DFT results

When Mg(ClO3)2·2H2O (P2_1/c, #14) is calculated with HSE, the theoretical 1L band gap is 7.25 eV. When CrTi3Te8 (R-3m) is calculated with r2SCAN+rVV10, the theoretical 1L band gap is 0.00 eV. We ran r2SCAN+rVV10 on AcH2I (P-3m1) and found that its theoretical 1L band gap is 3.19 eV, its theoretical E_g,dir (monolayer) is 3.66 eV and its theoretical monolayer bandgap with SOC is 3.16 eV. We ran r2SCAN+rVV10 on YPu2I6 (C2/m, #12) and found that its theoretical 1L band gap is 0.00 eV. When TlHgBr3 (P2_1/m, #11) is calculated with HSE, the theoretical 1L band gap is 3.03 eV. We ran HSE on Zr2TeSe3 (C2/m, #12) and found that its theoretical 1L band gap is 0.54 eV. We ran HSE on ScGaBr4 (C2/m) and found that its theoretical 1L band gap is 2.21 eV. When YBiO2I2 (P4mm) is calculated with HSE, the theoretical 1L band gap is 2.73 eV. We ran HSE on PtSeO3 (C2/m, #12) and found that its theoretical 1L band gap is 1.57 eV. When CaAtCl (C2/m, #12) is calculated with HSE, the theoretical 1L band gap is 4.74 eV. We ran r2SCAN+rVV10 on CoFeSe2 (P-4m2, #115) and found that its theoretical 1L band gap is 0.81 eV and its theoretical E_g,dir (monolayer) is 0.82 eV. We ran HSE on CdSnBr4 (C2/m) and found that its theoretical 1L band gap is 3.37 eV.